At the r2SCAN level, LiScPd2 [P4/mmm] shows an ε2^inter(0.5 eV) of 58, an ε2^inter(0.75 eV) of 45, an ε2^inter(1 eV) of 34, an ε2^inter(1.25 eV) of 20, an ε2^inter(1.5 eV) of 15 and an ε2^inter(2 eV) of 13.
At the r²SCAN + spin-orbit coupling level, hole transport in ordered CuInSe1.5S0.5 [C2] (remark: The undoped crystal's own electrons and holes change the coefficient by 10 μV/K or more up to 10¹⁸ per cm³ at 300 K, up to 10¹⁹ at 600 K and up to 10²⁰ at 900 K, and the second set's often at heavier doping and lower temperature too. Those values, of which some even have their sign reversed, hang on the gap, and on giving electrons and holes the same relaxation time. r2SCAN usually makes a gap too narrow. HSE06 gives these bands a gap of 0.85 eV) shows a (S²σ/τ)_max at T = 300 K of 16 ×10¹⁰ W/(m K² s), a (S²σ/τ)_max at T = 600 K of 43 ×10¹⁰ W/(m K² s) and a (S²σ/τ)_max at T = 900 K of 64 ×10¹⁰ W/(m K² s).
At the r²SCAN+U level, CrPaSiO6 [P-31c] shows a ⟨μ_spin(Cr)⟩ including induced moments of 3 Bohr magnetons.
According to r2SCAN, Ta4CuAu2 [Cmmm] (cell parameters taken from Ta4CuNi2) has a mean density of states in a window of roughly ±0.2 eV centred on EF of 0.589 states/eV per atom.